Compound; Space group; Functional; Result
LuScC3N6; R3; r2SCAN; "conventional cell volume (hexagonal axes) 474.1 Å³; number of atoms in the cell 33"
BaCaN12; Pm; PET-OMat-S (machine-learned potential); "unit cell volume 213.8 Å³; number of formula units Z 1; volume per atom 15.27 Å³"
rhombohedral Bi; R-3m; LDA; unit-cell volume (hexagonal axes, 6 atoms) 202.7 Å³
ordered ZrSe0.25Te1.75; P3m1; LDA; "cell volume V 339.4 Å³; number of atoms in the cell 12; volume per atom 28.28 Å³"
IrSi3; P63mc; OFR2; "conventional cell volume (8 atoms) 123.4 Å³; volume per atom 15.43 Å³"
Ti2NiB2; Cmmm; r2SCAN; conventional cell volume (10 atoms) 104.6 Å³
Hf2TaNi; P4/mmm; PBEsol; "cell volume 69.95 Å³; number of atoms in the cell 4"
Li2AgF3; P-3m1; LDA; "unit cell volume (Z = 1) 56.54 Å³; volume per atom 9.423 Å³"